Formula	Space group	Functional	Result
cubic PtZnSb	F-43m	rSCAN	unit cell volume (12 atoms) 237.6 Å³
tetragonal In3AlHg2Y6	I4mm	PBEsol	unit cell volume (24 atoms) 595.3 Å³
hexagonal RuTiGe	P-62m	PBEsol	cell volume V 132.1 Å³; number of formula units Z 3; volume per atom 14.68 Å³
Mo3Mn3IrPd	Pm	PET-OMat-S (machine-learned potential)	volume of the conventional unit cell 108.9 Å³; number of atoms in the cell 8; volume per atom 13.61 Å³
VC	P-6m2	OFR2	volume of the conventional unit cell 18.46 Å³; number of atoms in the cell 2; volume per atom 9.228 Å³
cubic AlW	Fd-3m	PET-OMAD-S (machine-learned potential)	volume of the unit cell 240.5 Å³; number of formula units Z 8
tetragonal Pt3Mo	I4/mmm	PBEsol	conventional cell volume (Z = 2) 119.4 Å³
rhombohedral BeNa4As2	R-3m	SevenNet-l3i5 (machine-learned potential)	unit cell volume (hexagonal axes, Z = 3) 543.3 Å³
sodium cyanide phase III	-	r2SCAN	cell volume 94.37 Å³; number of atoms in the cell 6; volume per atom 15.73 Å³
triclinic IBrCl	P1	r2SCAN+rVV10	unit cell volume (6 atoms) 217.4 Å³
hexagonal Co2ZrSb	P63/mmc	PET-OMat-S (machine-learned potential)	unit cell volume (Z = 2) 126.3 Å³
rhombohedral PdK2Br3F3	R3m	r2SCAN+rVV10	conventional cell volume (hexagonal axes) 655.0 Å³; number of atoms in the cell 27
CrRu2	I4/mmm	HSE06	unit-cell volume 76.10 Å³; number of atoms in the cell 6
tetragonal PtRh2Hf3	P4/mmm	rev-vdW-DF2	volume of the unit cell 104.8 Å³; number of atoms in the cell 6
rhombohedral RhSiSb	R-3m	r2SCAN+rVV10	unit cell volume (hexagonal axes) 332.8 Å³; number of atoms in the cell 18
cubic Ni6Ca3Ge2	Im-3m	r2SCAN	cell volume V (44 atoms) 695.6 Å³
orthorhombic MoZn4N4	Pmn21	r2SCAN	unit cell volume 471.6 Å³; number of formula units Z 4
monoclinic Os2Tb2Ge2B	C2/m	PBEsol	volume of the unit cell (14 atoms) 246.5 Å³
orthorhombic TaNa3Se2S2	Fmm2	AM05	unit-cell volume 978.4 Å³; number of formula units Z 4
orthorhombic VTaN2	Pmm2	PBEsol	cell volume 38.35 Å³; number of formula units Z 1
W2S3Se	P3m1	optB88-vdW	unit cell volume 114.9 Å³; number of formula units Z 1
monoclinic Be2Si2PSb3	C2	MACE-MPA-0 (machine-learned potential)	cell volume 363.2 Å³; number of atoms in the cell 16
tetragonal BiAu2Sr2	P4/mbm	PET-MAD-S 1.6 (machine-learned potential)	conventional cell volume (Z = 2) 287.2 Å³
orthorhombic CrNb5	Cmmm	HSE06	unit cell volume 201.7 Å³; number of atoms in the cell 12; volume per atom 16.81 Å³